Calculated properties

Y5As (R-3m) by HSE → near-Fermi-level density of states (DOS, window half-width ≈ 0.2 eV) 1.003 states/eV per atom
Fe6GaGe (P4/mmm), -1.5% biaxial strain in the (001) plane by rSCAN → near-Fermi-level density of states (DOS, window half-width ≈ 0.2 eV) 0.428 states/eV per atom, near-EF spin polarization 11.22 %, maximum atom-resolved spin moment 2.617 μB, energy difference ΔE with respect to the unstrained lattice 2.725 meV atom⁻¹, half-trace of the in-plane stress tensor (compression negative) -2.723 GPa
Zr₂InN (P6₃/mmc, hexagonal) by MS-B86bl → near-Fermi-level density of states (DOS, window half-width ≈ 0.2 eV) 0.405 states/eV per atom
TaNb3AsBi3 (Pmm2), -2.4% uniaxial strain along [010] by optPBE-vdW → near-Fermi-level density of states (DOS, window half-width ≈ 0.2 eV) 0.325 states/eV per atom, energy difference ΔE with respect to the unstrained lattice 3.801 meV atom⁻¹, uniaxial stress (tension positive) -2.139 GPa